First-principles data

| Formula | Space group | Functional | Result |
|---|---|---|---|
| C10H5BrF6O3S | P-1 | r2SCAN+rVV10 | field gradient Vzz (S) 7.63 ×10²¹ V/m²; field gradient's asymmetry (S) 0.40; quadrupole coupling size (S) 12.8 MHz; highest NQR line (S) 6.57 MHz; field gradient Vzz (Br) 74.3 ×10²¹ V/m²; field gradient's asymmetry (Br) 0.10 |
| RbCr3Se3 | P63/m | r2SCAN | field gradient Vzz (Rb) 2.29 ×10²¹ V/m²; field gradient's asymmetry (Rb) 0.00; quadrupole coupling size (Rb) 7.38 MHz; highest NQR line (Rb) 3.69 MHz; field gradient Vzz (Cr) 2.78 ×10²¹ V/m²; field gradient's asymmetry (Cr) 0.84 |